DFT results

BaCa<sub>2</sub>Ga<sub>2</sub>Ge<sub>2</sub> (Immm, No. 71); r2SCAN; Ba 5d PDOS at E<sub>F</sub> (states/eV/Ba atom) 0.47; Ca 3d PDOS at E<sub>F</sub> (states/eV/Ca atom) 0.23; Ga 4s PDOS at E<sub>F</sub> (states/eV/Ga atom) 0.025; Ga 4p PDOS at E<sub>F</sub> (states/eV/Ga atom) 0.21; Ge 4s PDOS at E<sub>F</sub> (states/eV/Ge atom) 0.001; Ge 4p PDOS at E<sub>F</sub> (states/eV/Ge atom) 0.17
TaNbWMo3 (P21/m); r2SCAN; main component V<sub>zz</sub> of the EFG tensor at Ta 5.14 ×10²¹ V/m²; EFG asymmetry parameter η at the Ta site 0.06; modulus of the tantalum nuclear quadrupole coupling e²Qq/h 394 MHz; highest NQR transition frequency for Ta 84.4 MHz; main component V<sub>zz</sub> of the EFG tensor at Nb 1.27 ×10²¹ V/m²; EFG asymmetry parameter η at the Nb site 0.68
Tb5CoSb2 (Pnma); r2SCAN+rVV10; largest local spin moment inside an atomic sphere, neglecting 4f moments 0.78 Bohr magnetons; ΔE (lowest non-altermagnetic order minus lowest altermagnetic order) -13 meV per magnetic atom
ScAu/InP(001) interface; r2SCAN with HSE06 band edges (remark: this method failed its lab check); φ<sub>Bn</sub> 0.12 eV; φ<sub>Bp</sub> 1.21 eV
Ta2O5 (Pmmn), In substituting for Ta, 25% In; WC (remark: doubtful: the moment doesn't fit the electron count, so bands are partly filled on this k-mesh); computed maximum gap around the Fermi energy 1.409 eV; computed HOMO-LUMO energy gap ΔE<sub>HL</sub> 0.000 eV; vs expt.: undoped Ta2O5 (phase not stated): band gap 3.9 eV
CaYMg<sub>2</sub> (P4/mmm, No. 123); r2SCAN; site-resolved magnetic moment (Y) 0.15 Bohr magnetons
HfZrO<sub>4</sub> (Pc, No. 7), Sc–Ta defect pair (Sc<sub>Hf</sub>–Ta<sub>Hf</sub>), ordered alloy structure; PBE0 (remark: some electrons of Sc_Hf–Ta_Hf(-4) may be the host's own; some electrons of Ta_Hf(-3) may be the host's own); pairing energy (isolated defects minus complex) for (Sc<sub>Hf</sub>–Ta<sub>Hf</sub>)′′′′ from Sc<sub>Hf</sub>′ + Ta<sub>Hf</sub>′′′ -0.24 eV
FePd<sub>15</sub>Sn<sub>4</sub> (P4/mmm, No. 123), (111)-oriented surface; r2SCAN; surface formation energy 1.53 J/m^2
Zn(HSO<sub>4</sub>)<sub>2</sub> (P2<sub>1</sub>/c, No. 14); r2SCAN shifted to the HSE06 gap; long-wavelength refractive index 1.59; clamped-ion dielectric permittivity ε(∞) 2.52; real refractive index (589 nm) 1.60; optical birefringence (λ → ∞) 0.034; birefringence Δn at 589 nm 0.035; Abbe number (ν<sub>d</sub>) 82
RbSnSb (R3m, No. 160); r2SCAN+rVV10; electron density-of-states effective mass 0.51 m_e; CB effective density of states at 300 K 9.1e+18 per cm³; CB1–CB2 separation 1.12 eV; hole mass 0.32 m_e; density of states effective mass of holes 0.78 m_e; effective density of states in the valence band at 300 K 1.7e+19 per cm³
rock-salt HoS(100)/cubic MgAl<sub>2</sub>O<sub>4</sub>(110) interface; r2SCAN+rVV10 (remark: this method failed a lab check: work of separation); ideal work of separation 1.43 J/m^2
monoclinic Pd7Se2(001)/rhombohedral lithium cobalt oxide (10-14) interface; r2SCAN+rVV10 (remark: this method failed a lab check: work of separation); ideal work of separation 1.39 J/m^2
KBa<sub>2</sub>CrCl<sub>8</sub> (P-1, No. 2); r2SCAN+U+rVV10; shortest Cr–Cl distance 2.34 Å; shortest Ba–Cl distance 2.97 Å; shortest K–Cl distance 3.04 Å
CrHCl<sub>4</sub> (C2/c, No. 15); r2SCAN+U+rVV10 shifted to the HSE06 gap; index of refraction for b-polarized light (589 nm) 1.82; 589 nm refractive index for polarization 33° off the c-axis 1.86; refractive index at 589 nm in a direction 37° from the a axis 1.96
swedenborgite NaBe<sub>4</sub>SbO<sub>7</sub>, holes; HSE06 with spin–orbit coupling; S at carrier concentration 1e+18 cm⁻³ and T = 300 K 757 μV K⁻¹; S at carrier concentration 1e+19 cm⁻³ and T = 300 K 559 μV K⁻¹; S at carrier concentration 1e+20 cm⁻³ and T = 300 K 363 μV K⁻¹; S at carrier concentration 1e+21 cm⁻³ and T = 300 K 174 μV K⁻¹
Ta<sub>2</sub>V<sub>4</sub>Si<sub>3</sub>C<sub>3</sub> (C2/c, No. 15); r2SCAN; wavelength of the dip in reflectivity 420 nm; reflectance at the dip 43 %